First-principles data

[r²SCAN+D3] amorphous Ge19Si9Ga6Se46.9Te19.1 (remark: a learned potential made the glass): formation energy = -0.227 eV/atom
[r²SCAN+D3] a-Ge–Si–Te–Se (13 at.% Ge, 5 at.% Si, 72.2 at.% Te and 9.8 at.% Se) (remark: a learned potential made the glass): formation energy = 0.030 eV/atom
[r2SCAN meta-GGA] a-SiLaTaOx (Si:La:Ta = 50:30:20) (remark: a learned potential made the glass): formation energy = -3.181 eV/atom
[r2SCAN meta-GGA] a-AlSiTaOx (Al:Si:Ta = 50:29:21) (remark: a learned potential made the glass): formation energy = -3.003 eV/atom
[r2SCAN meta-GGA] a-LaSiAlScOx (La:Si:Al:Sc = 51:34:9:6) (remark: a learned potential made the glass): formation energy = -3.425 eV/atom
[r²SCAN+D3] amorphous Ge19S81 (remark: a learned potential made the glass): formation energy = -0.129 eV/atom
[r2SCAN meta-GGA] a-MgSiAlOx (Mg:Si:Al = 44:38:18) (remark: a learned potential made the glass): formation energy = -2.959 eV/atom
[r2SCAN meta-GGA] a-SiAlTaOx (Si:Al:Ta = 68:21:11) (remark: a learned potential made the glass): formation energy = -2.937 eV/atom
[r2SCAN meta-GGA] a-SrSiAlOx (Sr:Si:Al = 45:39:16) (remark: a learned potential made the glass): formation energy = -3.171 eV/atom
[r2SCAN meta-GGA] a-LaAlSiOx (La:Al:Si = 51:36:13) (remark: a learned potential made the glass): formation energy = -3.419 eV/atom
[r²SCAN+D3] a-AsSbTe (atomic ratio As:Sb:Te = 20:20:60) (remark: a learned potential made the glass): formation energy = 0.054 eV/atom